DFT results

1. Ba2TiO4 (I4/mmm): G0W0@HSE06 smallest direct quasiparticle gap from G0W0 on top of HSE06 4.15 eV, minimum direct gap minus fundamental gap (G0W0 on HSE06) 0.18 eV
2. Tb2Co2I (P63/mmc): r2SCAN (remark: 4f moments left out) relative change in magnetic moment per unit volumetric strain, (dM/M)/(dV/V) 0.42, modulus of hydrostatic compression 59.4 GPa